Calculated properties

We ran r²SCAN+SOC on Gd$_{3}$In$_{3}$Si (space group No. 44) and found that its density of states within about 0.2 eV of the Fermi level is 0.452 states/eV per atom, its largest spin moment on one atom is 6.993 μB and its largest orbital moment on one atom, in size is 0.029 μB.

When Y$_{4}$AuAl$_{3}$ (space group No. 123) is calculated with r²SCAN+SOC, the density of states within about 0.2 eV of the Fermi level is 0.577 states/eV per atom.

When Zr$_{3}$GaN (space group No. 63) (uniaxial [001] strain of +2%, laterally clamped) is calculated with AM05, the density of states within about 0.2 eV of the Fermi level is 0.590 states/eV per atom.

We ran hybrid DFT (HSE06) on Sr6AuN (space group C2/m, #12) and found that its density of states within about 0.2 eV of the Fermi level is 0.596 states/eV per atom.

We ran DFT (PBEsol) on YTaN2 (space group P63/mmc) and found that its density of states within about 0.2 eV of the Fermi level is 0.037 states/eV per atom, its shear modulus (Hill average) is 175.4 GPa, its Young's modulus (Hill average) is 430.9 GPa, its elastic constant C11 is 481.2 GPa, its elastic constant C12 is 147.2 GPa and its elastic constant C13 is 150.6 GPa.

When ZnNiP (space group No. 139) is calculated with DFT (r2SCAN), the density of states within about 0.2 eV of the Fermi level is 0.211 states/eV per atom, the Drude plasma energy (mean over directions) is 4.376 eV, the Drude plasma energy (in the basal plane) is 5.039 eV, the Drude plasma energy (along c) is 2.583 eV, the resistivity times mean free path, ρλ (mean over directions) is 17.70 10⁻¹⁶ Ω m² and the resistivity times mean free path, ρλ (in the basal plane) is 13.71 10⁻¹⁶ Ω m².

When In3B2As2Sb3 (space group Cm) is calculated with DFT (r2SCAN), the density of states within about 0.2 eV of the Fermi level is 0.082 states/eV per atom.

We ran SCAN on PtCoO$_{2}$ delafossite ((0001) biaxial strain, ε = +1.2%) (remark: doubtful: the average over energy may be far from the value at the Fermi level itself, and can even change the other way) and found that its density of states within about 0.2 eV of the Fermi level is 0.119 states/eV per atom.

When Ru$_{2}$CuAl (space group No. 47) is calculated with DFT (r2SCAN), the density of states within about 0.2 eV of the Fermi level is 1.311 states/eV per atom, the mean Fermi velocity is 3.376 10⁵ m/s, the Drude plasma energy (mean over directions) is 6.715 eV and the resistivity times mean free path, ρλ (mean over directions) is 5.101 10⁻¹⁶ Ω m².

When TiAl3-type Pd$_{3}$In (under +3.6% shear between [100] and [001]) is calculated with DFT (PBEsol), the density of states within about 0.2 eV of the Fermi level is 0.440 states/eV per atom, the mean Fermi velocity is 5.908 10⁵ m/s, the energy relative to the unstrained cell is 5.687 meV/atom and the shear stress is 3.199 GPa.

When a (110) film of Ti$_{3}$V (around 11 Å in thickness) is calculated with hybrid DFT (HSE06) (remark: doubtful: the average over energy may be far from the value at the Fermi level itself, and can even change the other way), the density of states within about 0.2 eV of the Fermi level is 0.705 states/eV per atom.

We ran HSEsol on SrGe$_{2}$ (space group No. 166) and found that its density of states within about 0.2 eV of the Fermi level is 0.120 states/eV per atom.

When Ni$_{2}$PdCuSn$_{4}$ (space group No. 164) is calculated with LAK, the density of states within about 0.2 eV of the Fermi level is 0.457 states/eV per atom.

When CoAu2AgIn (space group P3m1) is calculated with hybrid DFT (HSE06), the density of states within about 0.2 eV of the Fermi level is 0.275 states/eV per atom, the spin polarisation near the Fermi level is -8.12 % and the largest spin moment on one atom is 2.039 μB.

When Hf$_{3}$Pt (space group No. 223) is calculated with SCAN, the density of states within about 0.2 eV of the Fermi level is 1.073 states/eV per atom.

We ran rSCAN on CoNi$_{3}$Ge$_{2}$Si$_{2}$ (space group No. 6) and found that its density of states within about 0.2 eV of the Fermi level is 0.289 states/eV per atom.